Within r2SCAN+SOC, holes in CsCl-type TlI (space group Pm-3m) (remark: The undoped crystal's own electrons and holes change the coefficient by 10 μV/K or more up to 10¹⁸ per cm³ at 900 K, and the second set's often at heavier doping and lower temperature too. Those values hang on the gap, and on giving electrons and holes the same relaxation time. r2SCAN usually makes a gap too narrow. HSE06 gives these bands a gap of 1.26 eV) is found to have a maximum PF/τ at 300 K of 82 ×10¹⁰ W/(m K² s), a maximum PF/τ at 600 K of 130 ×10¹⁰ W/(m K² s) and a maximum PF/τ at 900 K of 160 ×10¹⁰ W/(m K² s).
Ba4AsSe2I (space group P2/m) was studied in r2SCAN meta-GGA (remark: without LO-TO splitting), where its maximum zone-center phonon frequency (no LO-TO splitting) equals 140 cm-1.
The 99Ru Mössbauer spectrum of monoclinic NaGd$_{2}$RuO$_{6}$ (sodium gadolinium ruthenium oxide) (space group P2$_{1}$/c) was studied in r2SCAN meta-GGA, where its Ru isomer shift relative to Ru metal equals 0.08 mm/s, its Ru quadrupole coupling constant equals 0.17 mm/s, its principal component of the electric field gradient at the ruthenium site equals 2.15 ×10²¹ V/m² and its EFG asymmetry parameter η at the Ru site equals 0.57.
tetragonal Zr$_{2}$Pt$_{2}$InSb (zirconium platinum indium antimonide) (space group I$\bar{4}$2d) (at 300 K) was studied in r2SCAN meta-GGA, where its third- to second-order force ratio F$_{3}$/F$_{2}$ in percent at classical thermal displacements equals 14, its percentage share of four-phonon interactions in the scattering of heat-conducting phonons equals 5 and its percentage contribution of tunneling to thermal conductivity equals 3.